crystal  space group  system  method  remark  result
TiV2C2  R-3m  -  r2SCAN meta-GGA  -  incompressibility 237 GPa
CoGa3  P42/mnm  (100) surface, ending in 2 Ga over CoGa2 and, on the other side, ending in CoGa2 over CoGa2  r2SCAN meta-GGA  -  mean surface energy γ 1.33 J m-2; mean surface stress (fxx + fyy)/2 (tension positive) 1.7 N/m
Ca2MgPt4Zn3  P-4m2, no. 115  -  r2SCAN meta-GGA  -  N_3d(EF) of Ca in states/(eV·Ca atom) 0.26; N_5d(EF) of Pt in states/(eV·Pt atom) 0.16; N_3d(EF) of Zn in states/(eV·Zn atom) 0.009
magnesium monoxide  Fm-3m, no. 225  H interstitial defect complexed with a substitutional B impurity at the Mg site  r2SCAN meta-GGA  at or just beyond a band edge in HSE06  ε(0/-2) − Ev 5.87 eV
Cd3TeS2  Fdd2  at 300 K  r2SCAN+rVV10  -  phonon thermal conductivity (κph) 2.6 W m⁻¹ K⁻¹; lattice thermal conductivity κl in the absence of isotopic disorder 2.6 W m⁻¹ K⁻¹; lattice contribution to the thermal conductivity with 100 nm grains 1.4 W m⁻¹ K⁻¹; lattice thermal diffusivity (D_lat) 1.9 mm²/s; isochoric heat capacity per unit volume 1.40 MJ/(m³ K); specific-heat-weighted anharmonic phonon linewidth in percent of frequency 1.8
ClHfS2Tl  P21/m, no. 11  [010] axis strained uniaxially by +3%  evGW@r2SCAN  -  theoretical smallest direct gap 3.087 eV
Ba2MgSbO6  Fm-3m  -  r2SCAN meta-GGA  -  intensity reflection coefficient at 450 nm 7 %; intensity reflection coefficient at 550 nm 5 %; intensity reflection coefficient at 633 nm 2 %; intensity reflection coefficient at 650 nm 2 %
AlIr2LaSc  I-4m2, no. 119  -  r2SCAN meta-GGA  -  DOS at the Fermi level (SOC included) 0.61 per eV per atom; cohesive energy with SOC 5.77 eV/atom
F6SrTe  P212121, no. 19  -  r2SCAN meta-GGA  -  crystal density 4.25 g/cm3; energy relative to competing phases 11 meV/atom; crystal binding energy relative to isolated atoms 4.16 eV/atom
CoCuMnO4  C2221, no. 20  -  r2SCAN+U  -  average atomic basin volume of copper from Bader analysis 8.8 Å3; average atomic basin volume of cobalt from Bader analysis 11.0 Å3; average atomic basin volume of manganese from Bader analysis 6.7 Å3; average atomic basin volume of oxygen from Bader analysis 11.4 Å3
Ga2SbP  I-42d  Ga vacancy  r2SCAN with HSE06 band edges  -  N_unpaired (q = +1) 0.00; N_unpaired (q = -1) 2; N_unpaired (q = -2) 1; N_unpaired (q = -3) 0.00
N4O3Si3Y2 melilite  -  -  r2SCAN meta-GGA  -  energy above the ground-state hull 26 meV/atom; crystal binding energy relative to isolated atoms 6.50 eV/atom; crystal density 4.30 g/cm3
Ba11Sb4Te5  Cc, no. 9  -  r2SCAN+rVV10  -  V/N 42.1 Å^3/atom
Er3Si5 on Si (111), with Pd segregation  -  -  r2SCAN meta-GGA  -  areal energy density of the interface -0.11 J m-2
F7Na2Tc  C2/c, no. 15  -  r2SCAN meta-GGA  -  n(Tc 4d) per atom summed over filled states 4.2; DOS-weighted average of E − E_VBM over occupied Tc 4d states -4.48 eV; n(F 2p) per atom summed over filled states 5.6; DOS-weighted average of E − E_VBM over occupied F 2p states -3.69 eV
GeSSnTe  Pm, no. 6  [010] axis strained uniaxially by +1.5%  DFT (PBEsol)  -  theoretical band gap Eg 0.45 eV
Br6CoKY  C2, no. 5  -  r2SCAN+U+rVV10  -  energy above the ground-state hull 38 meV/atom; crystal density 3.77 g/cm3
FeNiIr6  P4/mmm  -  r2SCAN meta-GGA  -  DOS at EF 0.98 per eV per atom
Li2EuSiO4  P3121  -  r2SCAN meta-GGA  -  energy separation between the spin-up and spin-down valence band maxima 4.78 eV; spin splitting between the conduction band edges 0.41 eV
Cs2Tl2Sb  C2/c  -  r2SCAN+rVV10  -  principal EFG component Vzz at the Cs site -2.62 ×10²¹ V/m²; EFG asymmetry parameter η at the Cs site 0.88; magnitude of the Cs quadrupole coupling constant 0.217 MHz; position of the highest-frequency peak in the cesium NQR spectrum 0.043 MHz; principal EFG component Vzz at the Tl site 13.9 ×10²¹ V/m²; EFG asymmetry parameter η at the Tl site 0.60
Rh3Zn2In  P4/mmm  -  r2SCAN meta-GGA  -  shear modulus 83.4 GPa; tensile modulus 218 GPa; Poisson's ratio 0.31; crystal density 10.7 g/cm3; bulk modulus (K) 188 GPa; elastic anisotropy index Aᵁ 0.37
CdHgS2  Pmn21, no. 31  -  HSE06+SOC  -  relaxation-time-normalized electrical conductivity of the undoped crystal parallel to the a axis at 900 K 0.0027 ×10¹⁸ per Ω m s; undoped conductivity σ along lattice vector b divided by scattering time τ at 900 K 0.0025 ×10¹⁸ per Ω m s; undoped electrical conductivity over relaxation time along the c axis at 900 K 0.0027 ×10¹⁸ per Ω m s
Al4PdRh3  P4/mmm, no. 123  -  r2SCAN meta-GGA  -  interband contribution to ε2 at 3 eV 8.4; interband contribution to ε2 at 5 eV 5.2
PtRh2Zn  Cmmm, no. 65  -  DFT-LDA  -  density of states within about 0.2 eV of the Fermi energy 0.888 states/eV per atom; average band velocity magnitude at EF 4.411 10⁵ m/s